First-principles data

hybrid DFT (HSE06) gives Al4P2Se3 [Cc] a unit cell volume of 834.1 Å³, a number of atoms in the cell of 36 and a volume per atom of 23.17 Å³.
r2SCAN+rVV10 gives HgB2O3F2 [C2] a unit cell volume (Z = 2) of 169.6 Å³.
DFT-PBEsol gives the barium magnesium iron oxide Ba3MgFe2O9 [P-3m1] a unit cell volume of 182.7 Å³ and a number of atoms in the cell of 15.
DFT (r2SCAN) gives Zr4Ir3Pt [Pm] a unit cell volume (8 atoms) of 148.5 Å³.
DFT (r2SCAN) predicts that O3-NaTiO2 has a unit cell volume (hexagonal axes) of 127.4 Å³ and a number of formula units Z of 3.
PBE+U predicts that pyrochlore Sc2Mn2O7 has a unit cell volume of 913.4 Å³ and a number of atoms in the cell of 88.
PET-OMat-S (machine-learned potential) gives PbMgSSe [Pmm2] a unit cell volume of 124.6 Å³ and a number of atoms in the cell of 4.
r2SCAN+D3(BJ) gives AtBr2Cl [Cmc21] a unit cell volume of 547.5 Å³ and a number of atoms in the cell of 16.
DFT (r2SCAN) gives Ta3W2C4 [P-3m1] a unit cell volume of 104.2 Å³, a number of atoms in the cell of 9 and a volume per atom of 11.58 Å³.
DFT-PBEsol gives Mn2Fe4MgZnN2 [I4/mmm] a unit cell volume of 208.1 Å³ and a number of atoms in the cell of 20.
DFT (r2SCAN) predicts that intermetallic SrZn2 [Imma] has a unit cell volume of 280.0 Å³ and a number of formula units Z of 4.
r2SCAN+rVV10 gives NaLaS2 [P-3m1] a unit cell volume of 103.7 Å³, a number of formula units Z of 1 and a volume per atom of 25.93 Å³.
DFT-PBE predicts that C54 TiSi2 [Fddd] has a unit cell volume (Z = 8) of 341.3 Å³.
r2SCAN+U predicts that Cs2NpI2Br4 [I4/mmm] has a unit cell volume (18 atoms) of 763.6 Å³.
DFT-PBEsol gives Mg4CdPdAs4 [Pm] a unit cell volume of 203.6 Å³ and a number of atoms in the cell of 10.
PET-OMat-S (machine-learned potential) predicts that the scandium oxide Sc2O3 [R-3c] has a unit cell volume (hexagonal axes, 30 atoms) of 358.6 Å³ and a volume per atom of 11.95 Å³.
DFT (r2SCAN) predicts that LaInTeO6 [P312] has a unit cell volume (Z = 1) of 129.8 Å³.
rigid-ion Morse (force field) gives GeSi3O8 [Pmmm] a unit cell volume of 103.4 Å³ and a number of formula units Z of 1.
DFT-PBEsol gives intermetallic WCoAl10 [R-3] a unit cell volume (hexagonal axes, Z = 3) of 534.7 Å³.
DFT (r2SCAN) gives intermetallic YPt2Pb [P6_3/mmc] a unit cell volume (Z = 2) of 168.6 Å³ and a volume per atom of 21.07 Å³.
HSE12s gives intermetallic Ta5Cu [C2/m] a unit cell volume (12 atoms) of 206.9 Å³.
hybrid DFT (HSE06) predicts that Cu2B2TeSe3 [C2] has a unit cell volume (16 atoms) of 289.8 Å³.
DFT (r2SCAN) predicts that PdPt3Zn4 [I4/mmm] has a unit cell volume (Z = 2) of 225.4 Å³.
r2SCAN+U predicts that Co3Fe6Ge3O16 [Cm] has a unit cell volume (56 atoms) of 595.8 Å³ and a volume per atom of 10.64 Å³.
hybrid DFT (HSE06) predicts that the calcium copper selenide CaCu2Se2 [P-3m1] has a unit cell volume (Z = 1) of 99.66 Å³ and a volume per atom of 19.93 Å³.
r2SCAN+rVV10 gives C4H3OsO4P [Cc] a unit cell volume of 729.7 Å³ and a number of atoms in the cell of 52.
DFT (LDA) gives the osmium rhodium germanide OsRh15Ge8 [Pm] a unit cell volume (Z = 1) of 322.1 Å³.
GFN1-xTB (tight binding) gives the molybdenum sulfide MoS2 [P-6m2] (remark: doubtful: it relaxed to a cell whose proportions differ from the given one's by over 8%) a unit cell volume (Z = 3) of 164.9 Å³.
rev-vdW-DF2 predicts that HCl3 [P21/m] has a unit cell volume of 186.3 Å³, a number of atoms in the cell of 8 and a volume per atom of 23.29 Å³.
PET-OMAD-S (machine-learned potential) predicts that TiV2CN2 [I4mm] has a unit cell volume (12 atoms) of 106.7 Å³ and a volume per atom of 8.891 Å³.
optB86b-vdW predicts that the lithium copper chloride Li3CuCl2 [P4/nmm] has a unit cell volume (Z = 2) of 200.4 Å³.
DFT-PBEsol gives the tantalum tungsten molybdenum nitride TaW2MoN4 [Pmm2] a unit cell volume of 81.32 Å³ and a number of atoms in the cell of 8.